Task: estimate the PBE result for FeB-type YNi.
Answer: unit cell volume 163.0 Å³, number of formula units Z 4 and volume per atom 20.37 Å³

Q: What does r2SCAN give for layered polysilane (SiH)?
A: The unit cell volume (Z = 2) is 69.60 Å³.

Q: What does TM give for tetragonal NbMo2W (P4/mmm, tetragonal)?
A: The unit cell volume is 64.47 Å³ and the number of formula units Z is 1.

Task: estimate the PET-MAD-S 1.6 (machine-learned potential) result for Cs2SnI6 double perovskite.
Answer: unit cell volume 1618 Å³ and number of atoms in the cell 36

Task: estimate the r2SCAN result for orthorhombic Nb14RuIr (Cmmm, orthorhombic).
Answer: unit cell volume 556.2 Å³ and number of atoms in the cell 32

Q: What does HISS give for MoNb2W3 (P4/mmm)?
A: The unit cell volume is 97.49 Å³ and the number of formula units Z is 1.

Q: What does r2SCAN give for cubic SrAl (Pm-3m, cubic)?
A: The unit cell volume is 61.53 Å³, the number of formula units Z is 1 and the volume per atom is 30.76 Å³.

Task: estimate the r2SCAN result for rhombohedral KTmO2 (R-3m, rhombohedral).
Answer: unit cell volume (hexagonal axes) 184.0 Å³ and number of formula units Z 3

Task: estimate the HSE06+D3(BJ) result for monoclinic HfSnSe4 (Cm, monoclinic).
Answer: unit cell volume 292.9 Å³, number of formula units Z 2 and volume per atom 24.41 Å³

Task: estimate the HSE06 result for CaPtAsN (P4/nmm).
Answer: unit cell volume 135.5 Å³, number of atoms in the cell 8 and volume per atom 16.94 Å³

Q: What does r2SCAN give for orthorhombic Ag4Cl2IBr (Aem2, orthorhombic)?
A: The unit cell volume is 942.9 Å³ and the number of atoms in the cell is 32.

Q: What does PBEsol give for rock-salt KCl?
A: The unit cell volume (Z = 4) is 244.0 Å³.

Task: estimate the LDA result for tetragonal Pb2ZnSeTe2 (I-4m2, tetragonal).
Answer: unit cell volume (Z = 2) 424.3 Å³

Q: What does r2SCAN+U give for orthorhombic MoO3 (P212121, orthorhombic)?
A: The unit cell volume is 210.9 Å³ and the number of atoms in the cell is 16.

Q: What does mBEEF give for cubic Mn2CoGa (F-43m, cubic)?
A: The unit cell volume (Z = 4) is 202.6 Å³.

Q: What does PBEsol give for trigonal In2NP (P3m1, trigonal)?
A: The unit cell volume (12 atoms) is 241.0 Å³.

Q: What does r2SCAN give for TaMoO (C2)?
A: The unit cell volume (Z = 52) is 2192 Å³.

Q: What does PBEsol give for hexagonal LaBr3 (P63/m)?
A: The unit cell volume is 241.8 Å³, the number of formula units Z is 2 and the volume per atom is 30.22 Å³.

Task: estimate the r2SCAN result for trigonal In4Bi (P-3m1, trigonal).
Answer: unit cell volume (5 atoms) 139.7 Å³

Q: What does optB88-vdW give for hexagonal ZnSe?
A: The unit cell volume is 96.21 Å³ and the number of atoms in the cell is 4.

Q: What does PBE give for monoclinic ordered Si0.5Ge2.5N4 (Pm, monoclinic)?
A: The unit cell volume (14 atoms) is 174.7 Å³.

Q: What does MACE-MPA-0 (machine-learned potential) give for cubic CaLaTi2O6 (Fm-3m, cubic)?
A: The unit cell volume is 483.8 Å³ and the number of atoms in the cell is 40.

Task: estimate the HSE06 result for monoclinic TaWRu4Ir2 (C2/m, monoclinic).
Answer: unit cell volume (Z = 2) 227.0 Å³

Task: estimate the MS2 result for IrAl2 (P4/mmm).
Answer: unit cell volume 50.71 Å³ and number of atoms in the cell 3

Task: estimate the AM05 result for trigonal PbGeSO6 (P312, trigonal).
Answer: unit cell volume (9 atoms) 108.6 Å³

Q: What does EAM (force field) give for Fe6CoNi (P-6m2)?
A: The unit cell volume is 92.58 Å³ and the number of formula units Z is 1.

Task: estimate the PBEsol result for Ac3Cu4Si4 (Immm).
Answer: unit cell volume (66 atoms) 1326 Å³

Task: estimate the HSE06 result for AuCoO2 (P63/mmc).
Answer: unit cell volume (8 atoms) 87.30 Å³

Q: What does LDA give for tetragonal K2HgSe2 (I4/mmm, tetragonal)?
A: The unit cell volume (10 atoms) is 342.8 Å³.

Task: estimate the MACE-MPA-0 (machine-learned potential) result for MoB (I41/amd).
Answer: unit cell volume (16 atoms) 166.4 Å³

Q: What does optB88-vdW give for tetragonal CClN (I4mm, tetragonal)?
A: The unit cell volume is 133.1 Å³, the number of formula units Z is 2 and the volume per atom is 22.19 Å³.

Q: What does PBE give for wurtzite-stannite Cu2CdSiS4?
A: The unit cell volume is 313.9 Å³ and the number of formula units Z is 2.